DFT results

r²SCAN predicts that Ti3Ni2Au (space group No. 164) has an average volume per atom of 14.3 Å^3/atom.
r²SCAN predicts that Y2PtAuIn4 (space group No. 38) has an enthalpy of formation of -0.77 eV/atom.
r2SCAN+rVV10 gives P-3m1 PtSe2(0001) on P21/c HfO2(10-1) (remark: this method failed a lab check: work of separation) a work of separation (WoS) of 0.497 J/m².
GGA-PBEsol gives Pt2CuAl4 (space group C2/m) (remark: without LO-TO splitting) a maximum zone-center phonon frequency (no LO-TO splitting) of 360 cm⁻¹.
r²SCAN gives W2NiIr9 (space group No. 123) an electric field gradient V_zz at Ni of -3.45 ×10²¹ V/m², an EFG asymmetry (Ni) of 0.09, a magnitude of C_Q(Ni) of 13.5 MHz and a highest zero-field quadrupole resonance frequency of the Ni nuclei of 6.76 MHz.
r²SCAN gives Sc5Si6 (space group Cmmm) a reflectance at 450 nm of 46 %, a reflectance at 550 nm of 50 %, a reflectance at 633 nm of 53 % and a reflectance at 650 nm of 53 %.
r²SCAN predicts that the (0 0 1) Ir5Al6 surface (space group No. 71) (slab thickness = 6.3 Å) has a γ_surf of 1.91 J/m².
r²SCAN gives LiYbF4 (lithium ytterbium fluoride) (space group No. 88) an enthalpy of formation of -3.84 eV/atom.
r²SCAN gives Ag2PbGeS2Se2 (space group No. 5) an average volume per atom of 24.6 Å^3/atom.
r²SCAN predicts that Sc2Hf3Fe2 (space group No. 12) has a largest sphere-integrated spin magnetic moment of 1.33 μ_B.
r2SCAN+U predicts that TmFeO3 (thulium orthoferrite) (space group No. 62) (600 K) has a cubic force at classical thermal amplitudes (% of harmonic) of 20, a four-phonon percentage of the total scattering rate of heat-carrying phonons of 18 and a percent of lattice heat conduction due to interband phonon tunneling of 26.
HSE predicts that Ca3Fe2O6 (space group R-3c) has a largest atomic spin magnetic moment of 4.096 μ_B.
r2SCAN+rVV10 gives LiLaCl4 (space group I41/a) a magnitude of C_Q(La) of 12.3 MHz, a highest zero-field quadrupole resonance frequency of the La nuclei of 2.63 MHz, an electric field gradient V_zz at Cl of -5.12 ×10²¹ V/m², an EFG asymmetry (Cl) of 0.17, a magnitude of C_Q(Cl) of 10.1 MHz and a highest zero-field quadrupole resonance frequency of the Cl nuclei of 5.08 MHz.
r2SCAN+rVV10 predicts that the neutral tungsten vacancy (VW) in WMoSe4 (space group No. 187) (in the tungsten-rich limit) has a change in net magnetic moment of 0.0 μ_B.
r²SCAN gives KCu4AsS4 (space group P21) a hull distance of 21 meV atom⁻¹, a cohesive energy of 3.58 eV/atom and a crystallographic density D_x of 4.26 g/cm³.
r2SCAN+rVV10 gives CsHgCl2 (space group No. 139) an interband ε_2 at 3 eV of 1.5 and an interband ε_2 at 5 eV of 1.5.